DFT results

With r2SCAN+rVV10, we obtain for the SiC2N4 (111)/TlAgTe (100) interface a shortest interfacial contact distance of 2.53 Å.

Calculations on the Li (110)/BeF2 (10-10) interface with r2SCAN+rVV10 yield a shortest interfacial contact distance of 1.84 Å and an interfacial dipole shift of -0.85 eV.

With r2SCAN+rVV10, we obtain for the LaPd3 (111)/GeSb2Te4 (0001) interface a shortest interfacial contact distance of 2.66 Å and an interfacial dipole shift of -1.24 eV.

With r2SCAN+rVV10, we obtain for the TiN (100)/ZnAl2Te4 (100) interface a shortest interfacial contact distance of 2.77 Å and an interfacial dipole shift of -2.74 eV.

Calculations on the MgAl2O4 (100)/SrTiO3 (100) interface, lattice match 2 with r2SCAN+rVV10 yield a shortest interfacial contact distance of 1.87 Å.

With r2SCAN+rVV10, we obtain for Fm-3m Al(100) on C2221 BaNb2O6(021) a shortest interfacial contact distance of 1.81 Å and an interfacial dipole shift of 1.19 eV.

Calculations on I41/amd Mo2N(101) on R-3m RbErO2(10-14) with r2SCAN+rVV10 yield a shortest interfacial contact distance of 2.00 Å.

With r2SCAN+rVV10, we obtain for I4/mcm W2B(001) on P-4m2 Ga2AsP(001) [zincblende (100)] a shortest interfacial contact distance of 2.37 Å and an interfacial dipole shift of 0.73 eV.